First-principles data

* MgPb2SnTe4 (magnesium lead tin telluride) (space group P2/m, no. 10): DFT-HSE06 theoretical bandgap energy 0.41 eV
* ordered CdHf0.5Zr0.5N2 (space group P2/m, no. 10): DFT-HSE06 theoretical bandgap energy 2.78 eV